First-principles data

Within r2SCAN+rVV10, La2 Na3 Pa1 Se6 [C2/m] is found to have an abs(m$_{spin}$) on Pa (SOC) of 1.12 μ_B.
Co1 Pt1 V6 [Pm-3] was studied in DFT (r2SCAN), where its abs(m$_{spin}$) on Co (SOC) equals 0.98 μ_B and its net spin magnetisation including spin-orbit coupling equals 0.79 μB per formula unit.
Fe5 Ir1 [P4/mmm] was studied in DFT (r2SCAN), where its abs(m$_{spin}$) on Ir (SOC) equals 0.79 μ_B and its net spin magnetisation including spin-orbit coupling equals 14.84 μB per formula unit.
LuCmSe$_{3}$ [Cmcm] was studied in r2SCAN+rVV10, where its absolute local spin moment on curium including SOC equals 6.59 μ_B.
Within DFT (r2SCAN), Co3 Ir1 Ni12 [P4/mmm] is found to have an abs(m$_{spin}$) on Co (SOC) of 2.04 μ_B, an abs(m$_{spin}$) on Ir (SOC) of 0.65 μ_B and a net spin magnetisation including spin-orbit coupling of 15.22 μB per formula unit.
GdPa2O6 [Immm] was studied in DFT (r2SCAN), where its abs(m$_{spin}$) on Gd (SOC) equals 6.84 μ_B, its abs(m$_{spin}$) on Pa (SOC) equals 0.26 μ_B and its net spin magnetisation including spin-orbit coupling equals 6.28 μB per formula unit.
Ba1 Cu1 Ir1 O6 [C2] was studied in DFT (r2SCAN), where its abs(m$_{spin}$) on Ir (SOC) equals 0.52 μ_B.
Within DFT (r2SCAN), Np1 O6 Pb1 Rb2 [Fm-3m] is found to have an abs(m$_{spin}$) on Np (SOC) of 0.96 μ_B.